Task: estimate the r²SCAN shifted to the HSE06 gap result for Sr2Ag3RuO6 [C2/m, #12].
Answer: theoretical energy difference ΔE (absorption onset minus band gap) 0.41 eV, direct absorption onset at α = 10 μm⁻¹ 2.69 eV, α at 589 nm (direct transitions only) 0.69 per μm and ideal solar cell efficiency for a 0.5 μm thick absorber with direct absorption only 16.2 %

Q: What does r²SCAN+rVV10 shifted to the HSE06 gap give for Cd3ZnTe4 [I-42m, #121]?
A: The theoretical energy difference ΔE (absorption onset minus band gap) is 0.03 eV, the direct absorption onset at α = 10 μm⁻¹ is 2.91 eV, the α at 589 nm (direct transitions only) is 3.9 per μm and the ideal solar cell efficiency for a 0.5 μm thick absorber with direct absorption only is 26.9 %.

Task: estimate the r²SCAN shifted to the HSE06 gap result for NaPd(SO4)2 [C2/m, #12].
Answer: theoretical energy difference ΔE (absorption onset minus band gap) 0.51 eV, direct absorption onset at α = 10 μm⁻¹ 2.78 eV, α at 589 nm (direct transitions only) 0.086 per μm and ideal solar cell efficiency for a 0.5 μm thick absorber with direct absorption only 9.9 %

Q: What does r²SCAN shifted to the HSE06 gap+SOC give for TlCaBiI6 [P312, #149]?
A: The theoretical energy difference ΔE (absorption onset minus band gap) is 0.26 eV, the direct absorption onset at α = 10 μm⁻¹ is 2.39 eV, the α at 589 nm (direct transitions only) is 0.00 per μm and the ideal solar cell efficiency for a 0.5 μm thick absorber with direct absorption only is 16.6 %.

Task: estimate the r²SCAN shifted to the HSE06 gap result for RbLiNbF6 [P-31c].
Answer: theoretical energy difference ΔE (absorption onset minus band gap) 4.80 eV, direct absorption onset at α = 10 μm⁻¹ 8.34 eV, α at 589 nm (direct transitions only) 0.00 per μm and ideal solar cell efficiency for a 0.5 μm thick absorber with direct absorption only 0.5 %

Q: What does r²SCAN+U shifted to the HSE06 gap give for MgZn6V12O24 [P1, #1]?
A: The theoretical energy difference ΔE (absorption onset minus band gap) is 0.05 eV and the ideal solar cell efficiency for a 0.5 μm thick absorber with direct absorption only is 27.6 %.

Task: estimate the r²SCAN shifted to the HSE06 gap result for GdCoH3 [Cmcm, #63].
Answer: theoretical energy difference ΔE (absorption onset minus band gap) 0.49 eV, direct absorption onset at α = 10 μm⁻¹ 1.27 eV, α at 589 nm (direct transitions only) 36 per μm and ideal solar cell efficiency for a 0.5 μm thick absorber with direct absorption only 4.8 %

Q: What does r²SCAN shifted to the HSE06 gap give for GeSi [P-6m2, #187]?
A: The theoretical energy difference ΔE (absorption onset minus band gap) is 1.40 eV, the direct absorption onset at α = 10 μm⁻¹ is 2.73 eV, the α at 589 nm (direct transitions only) is 0.28 per μm and the ideal solar cell efficiency for a 0.5 μm thick absorber with direct absorption only is 6.4 %.

Q: What does r²SCAN shifted to the HSE06 gap give for Nd3RuO7 [Amm2, #38] (remark: 4f levels left out)?
A: The theoretical energy difference ΔE (absorption onset minus band gap) is 0.14 eV, the direct absorption onset at α = 10 μm⁻¹ is 3.06 eV, the α at 589 nm (direct transitions only) is 0.00 per μm and the ideal solar cell efficiency for a 0.5 μm thick absorber with direct absorption only is 9.1 %.

Task: estimate the r²SCAN shifted to the HSE06 gap result for Ti2Ru3Sb2 [R3m, #160].
Answer: theoretical energy difference ΔE (absorption onset minus band gap) 0.33 eV, direct absorption onset at α = 10 μm⁻¹ 1.78 eV, α at 589 nm (direct transitions only) 51 per μm and ideal solar cell efficiency for a 0.5 μm thick absorber with direct absorption only 23.1 %

Task: estimate the r²SCAN shifted to the HSE06 gap result for Li3CrU2S6 [P-1, #2].
Answer: theoretical energy difference ΔE (absorption onset minus band gap) 0.20 eV, direct absorption onset at α = 10 μm⁻¹ 0.94 eV, α at 589 nm (direct transitions only) 15 per μm and ideal solar cell efficiency for a 0.5 μm thick absorber with direct absorption only 20.6 %

Task: estimate the r²SCAN+rVV10 shifted to the HSE06 gap result for BiSF [P3m1, #156].
Answer: theoretical energy difference ΔE (absorption onset minus band gap) 0.07 eV, direct absorption onset at α = 10 μm⁻¹ 3.18 eV, α at 589 nm (direct transitions only) 0.00 per μm and ideal solar cell efficiency for a 0.5 μm thick absorber with direct absorption only 17.6 %

Task: estimate the r²SCAN shifted to the HSE06 gap result for Rb2KNpF6 [P21/c, #14].
Answer: theoretical energy difference ΔE (absorption onset minus band gap) 2.01 eV, direct absorption onset at α = 10 μm⁻¹ 4.83 eV, α at 589 nm (direct transitions only) 0.00 per μm and ideal solar cell efficiency for a 0.5 μm thick absorber with direct absorption only 1.0 %

Q: What does r²SCAN shifted to the HSE06 gap give for Li3Y2TiS6 [C2/m, #12]?
A: The theoretical energy difference ΔE (absorption onset minus band gap) is 0.27 eV, the direct absorption onset at α = 10 μm⁻¹ is 4.03 eV, the α at 589 nm (direct transitions only) is 0.22 per μm and the ideal solar cell efficiency for a 0.5 μm thick absorber with direct absorption only is 9.5 %.

Task: estimate the r²SCAN+U shifted to the HSE06 gap result for Li5FeBr8 [Cmmm, #65].
Answer: theoretical energy difference ΔE (absorption onset minus band gap) 0.07 eV, direct absorption onset at α = 10 μm⁻¹ 2.87 eV, α at 589 nm (direct transitions only) 0.00 per μm and ideal solar cell efficiency for a 0.5 μm thick absorber with direct absorption only 8.6 %

Q: What does r²SCAN+rVV10 shifted to the HSE06 gap give for FrCuPuS3 [Cmcm, #63]?
A: The theoretical energy difference ΔE (absorption onset minus band gap) is 0.49 eV, the direct absorption onset at α = 10 μm⁻¹ is 1.84 eV and the ideal solar cell efficiency for a 0.5 μm thick absorber with direct absorption only is 19.0 %.

Q: What does r²SCAN+U shifted to the HSE06 gap give for Ca2HfWO6 [P21/c, #14]?
A: The theoretical energy difference ΔE (absorption onset minus band gap) is 0.23 eV, the direct absorption onset at α = 10 μm⁻¹ is 3.22 eV, the α at 589 nm (direct transitions only) is 0.98 per μm and the ideal solar cell efficiency for a 0.5 μm thick absorber with direct absorption only is 18.7 %.

Q: What does r²SCAN+rVV10 shifted to the HSE06 gap give for Rb2TlSb [P21/m, #11]?
A: The theoretical energy difference ΔE (absorption onset minus band gap) is 0.02 eV, the direct absorption onset at α = 10 μm⁻¹ is 1.55 eV, the α at 589 nm (direct transitions only) is 24 per μm and the ideal solar cell efficiency for a 0.5 μm thick absorber with direct absorption only is 28.6 %.

Task: estimate the r²SCAN+rVV10 shifted to the HSE06 gap result for CsK2IrO2 [Pnnm, #58].
Answer: theoretical energy difference ΔE (absorption onset minus band gap) 0.00 eV, direct absorption onset at α = 10 μm⁻¹ 3.32 eV, α at 589 nm (direct transitions only) 0.00 per μm and ideal solar cell efficiency for a 0.5 μm thick absorber with direct absorption only 8.4 %

Task: estimate the r²SCAN shifted to the HSE06 gap result for CuRuO3F [P-1].
Answer: theoretical energy difference ΔE (absorption onset minus band gap) 0.33 eV, direct absorption onset at α = 10 μm⁻¹ 2.54 eV, α at 589 nm (direct transitions only) 0.00 per μm and ideal solar cell efficiency for a 0.5 μm thick absorber with direct absorption only 13.9 %

Task: estimate the r²SCAN+U+rVV10 shifted to the HSE06 gap result for Cs2VIBr5 [I4mm, #107].
Answer: theoretical energy difference ΔE (absorption onset minus band gap) 0.26 eV, direct absorption onset at α = 10 μm⁻¹ 1.76 eV, α at 589 nm (direct transitions only) 6.8 per μm and ideal solar cell efficiency for a 0.5 μm thick absorber with direct absorption only 25.5 %

Q: What does r²SCAN+rVV10 shifted to the HSE06 gap give for NpOCl3 [P42/mnm, #136]?
A: The theoretical energy difference ΔE (absorption onset minus band gap) is 0.03 eV, the direct absorption onset at α = 10 μm⁻¹ is 3.64 eV, the α at 589 nm (direct transitions only) is 0.00 per μm and the ideal solar cell efficiency for a 0.5 μm thick absorber with direct absorption only is 7.6 %.

Q: What does r²SCAN+rVV10 shifted to the HSE06 gap give for Ba2MnScS5 [Cmc21, #36]?
A: The theoretical energy difference ΔE (absorption onset minus band gap) is 0.11 eV, the direct absorption onset at α = 10 μm⁻¹ is 1.14 eV, the α at 589 nm (direct transitions only) is 12 per μm and the ideal solar cell efficiency for a 0.5 μm thick absorber with direct absorption only is 27.5 %.

Q: What does r²SCAN+U shifted to the HSE06 gap give for Co3TeO8 [P63mc, #186]?
A: The theoretical energy difference ΔE (absorption onset minus band gap) is 0.22 eV, the direct absorption onset at α = 10 μm⁻¹ is 1.80 eV, the α at 589 nm (direct transitions only) is 22 per μm and the ideal solar cell efficiency for a 0.5 μm thick absorber with direct absorption only is 22.6 %.

Task: estimate the r²SCAN+rVV10 shifted to the HSE06 gap result for Ba6Bi2SbN [P21/c, #14].
Answer: theoretical energy difference ΔE (absorption onset minus band gap) 0.24 eV, direct absorption onset at α = 10 μm⁻¹ 1.77 eV, α at 589 nm (direct transitions only) 24 per μm and ideal solar cell efficiency for a 0.5 μm thick absorber with direct absorption only 25.0 %

Q: What does r²SCAN+rVV10 shifted to the HSE06 gap give for Cs2YPuSe4 [P2/m, #10]?
A: The theoretical energy difference ΔE (absorption onset minus band gap) is 0.24 eV, the direct absorption onset at α = 10 μm⁻¹ is 3.41 eV, the α at 589 nm (direct transitions only) is 1.1 per μm and the ideal solar cell efficiency for a 0.5 μm thick absorber with direct absorption only is 17.4 %.

Task: estimate the r²SCAN+rVV10 shifted to the HSE06 gap result for Sr2ZnBiSb [Cmc21, #36].
Answer: theoretical energy difference ΔE (absorption onset minus band gap) 0.08 eV, direct absorption onset at α = 10 μm⁻¹ 1.95 eV, α at 589 nm (direct transitions only) 14 per μm and ideal solar cell efficiency for a 0.5 μm thick absorber with direct absorption only 21.4 %

Q: What does r²SCAN+U shifted to the HSE06 gap give for CuCoGaO4 [Imma]?
A: The theoretical energy difference ΔE (absorption onset minus band gap) is 0.27 eV, the direct absorption onset at α = 10 μm⁻¹ is 2.09 eV, the α at 589 nm (direct transitions only) is 12 per μm and the ideal solar cell efficiency for a 0.5 μm thick absorber with direct absorption only is 21.7 %.

Task: estimate the r²SCAN shifted to the HSE06 gap result for TmAgSe2 [P212121, #19] (remark: 4f levels left out).
Answer: theoretical energy difference ΔE (absorption onset minus band gap) 0.67 eV, direct absorption onset at α = 10 μm⁻¹ 3.06 eV, α at 589 nm (direct transitions only) 0.043 per μm and ideal solar cell efficiency for a 0.5 μm thick absorber with direct absorption only 9.0 %

Task: estimate the r²SCAN+rVV10 shifted to the HSE06 gap result for Ba5Cd2As4O2 [C2/m].
Answer: theoretical energy difference ΔE (absorption onset minus band gap) 0.08 eV, direct absorption onset at α = 10 μm⁻¹ 2.14 eV, α at 589 nm (direct transitions only) 8.3 per μm and ideal solar cell efficiency for a 0.5 μm thick absorber with direct absorption only 17.9 %

Q: What does r²SCAN shifted to the HSE06 gap give for Ca2IrH5 [I4mm, #107]?
A: The theoretical energy difference ΔE (absorption onset minus band gap) is 0.00 eV, the direct absorption onset at α = 10 μm⁻¹ is 2.14 eV, the α at 589 nm (direct transitions only) is 9.5 per μm and the ideal solar cell efficiency for a 0.5 μm thick absorber with direct absorption only is 30.2 %.

Q: What does r²SCAN+U shifted to the HSE06 gap give for InUI6 [R-3, #148]?
A: The theoretical energy difference ΔE (absorption onset minus band gap) is 0.02 eV, the direct absorption onset at α = 10 μm⁻¹ is 1.27 eV, the α at 589 nm (direct transitions only) is 0.00 per μm and the ideal solar cell efficiency for a 0.5 μm thick absorber with direct absorption only is 23.8 %.